Computed values

Crystal, Symmetry, System, Method, Result
RhMg2Y, Cmcm, -, DFT-r2SCAN, mean Bader charge on yttrium atoms 1.46 e; mean Bader charge on magnesium atoms 1.09 e; mean Bader charge on rhodium atoms -3.65 e
NbTa4CrGe6, P2/m, -, r2SCAN+rVV10, magnetization M 0.24 Bohr magnetons per atom
Al2CuAgS4, I-42m, "hydrogen interstitial, in the growth that favours it most", r2SCAN with HSE06 band edges, charge-state +1 formation energy (E_F at the VB maximum) 0.76 eV; charge-state -1 formation energy (E_F at the VB maximum) 3.19 eV
Al2Rh3Mn, P-3m1, -, DFT-r2SCAN, manganese electric field gradient (V_zz) -0.22 ×10²¹ V/m²; asymmetry parameter of the electric field gradient at Mn 0.00; absolute value of the nuclear quadrupole coupling constant of manganese 1.72 MHz; highest-frequency Mn NQR line 0.516 MHz; aluminum electric field gradient (V_zz) 0.22 ×10²¹ V/m²; asymmetry parameter of the electric field gradient at Al 0.00
Zr2N, P-3m1, -, DFT-r2SCAN, single-crystal elastic constant C11 324 GPa; single-crystal elastic constant C12 60.3 GPa; single-crystal elastic constant C13 88.5 GPa; single-crystal elastic constant C33 311 GPa; single-crystal elastic constant C44 40.3 GPa; single-crystal elastic constant C14 -34.0 GPa
Ti2SiC, P63/mmc, -, DFT-HSE06, theoretical energy band gap 0.00 eV
SrSn(AsO4)2, P-3, -, DFT-HSE06, theoretical minimum direct band gap 4.80 eV; theoretical band gap in the presence of spin-orbit coupling 4.58 eV; theoretical lowest direct bandgap including spin-orbit interaction 4.78 eV
RuIrZnSn, F-43m, -, DFT-r2SCAN, number of electrons in occupied 5s states per Sn atom 1.3; DOS-weighted average of E − E_F over occupied Sn 5s states -8.81 eV; number of electrons in occupied 5p states per Sn atom 2.8; DOS-weighted average of E − E_F over occupied Sn 5p states -4.56 eV